Simulation summary

compound & symmetry & system & method & remark & result \\
\hline
TaVGa & Imma & -0.5% isotropic strain within the (100) plane & HSE06 & - & softest optical mode frequency at q = 0 (negative if unstable) 117.5 1/cm \\
V3SiB4 & Pmmm & - & r2SCAN & - & ⟨V_Bader⟩(V) 8.5 Å3; ⟨V_Bader⟩(Si) 12.3 Å3; ⟨V_Bader⟩(B) 8.2 Å3 \\
SrAl2B28 & P1 & - & r2SCAN & - & E_form -0.14 eV per atom \\
RbKHgF6 & P3m1 & - & r2SCAN shifted to the HSE06 gap & - & RI at 589 nm (polarization ⊥ c) 2.05; refractive index at 589 nm for light polarized along c 1.79 \\
calcium borohydride diammoniate (Ca(NH3)2(BH4)2) & Pbcn & (100) surface, terminated by 2 H (out of 3 H), with H, HB (out of NH2B), NH (out of NH2B), H, H (out of 3 H) and Ca beneath & r2SCAN+rVV10 & - & calculated surface bandgap Eg 5.96 eV \\
calcium titanium oxide (CaTiO3) & R3c & - & PBEsol & - & highest zone-center phonon frequency of the computed cell 814.3 1/cm \\
TaPbC2 & P3m1 & - & r2SCAN & doubtful: it includes the strain energy of another functional's geometry & E_form 0.78 eV per atom \\
Ti5Hf2C2N5 & C2/m & neutral Hf-site vacancy, 42-atom supercell, elemental reference states & HSE06 & doubtful: it includes the strain energy of another functional's geometry & defect formation enthalpy ΔHf 4.32 eV \\
RuRh2Pt6 & C2/m & - & r2SCAN & - & elastic stiffness constant C44 124 GPa; elastic stiffness constant C55 93.7 GPa; elastic stiffness constant C66 116 GPa; elastic stiffness constant C15 20.4 GPa; elastic stiffness constant C25 -0.1 GPa; elastic stiffness constant C35 -23.2 GPa \\
TlAsF6 & R-3 & electrons & HSE06 + SOC & - & Seebeck coefficient α for a doping density of 1e+18/cm³ at 900 K -716 μV/K; Seebeck coefficient α for a doping density of 1e+19/cm³ at 900 K -518 μV/K; Seebeck coefficient α for a doping density of 1e+20/cm³ at 900 K -322 μV/K; Seebeck coefficient α for a doping density of 1e+21/cm³ at 900 K -143 μV/K \\
Y6Ni20P13 & P-6 & - & r2SCAN & - & ⟨V_Bader⟩(Y) 13.6 Å3; ⟨V_Bader⟩(Ni) 11.4 Å3; ⟨V_Bader⟩(P) 15.7 Å3 \\
MnAlCrO4 spinel & Imma & - & r2SCAN+U & - & energy above the hull (EAH) 0.0 meV atom⁻¹; crystal density 4.56 g/cm^3 \\